tetragonal SrSb4O6Br2 (space group I4/mmm) was studied in r2SCAN meta-GGA (remark: doubtful: it includes the strain energy of another functional's geometry), where its enthalpy of formation equals -1.53 eV per atom.
cubic Pd4AuLu (space group F-43m) was studied in DFT (PBEsol), where its enthalpy of formation equals -0.55 eV per atom.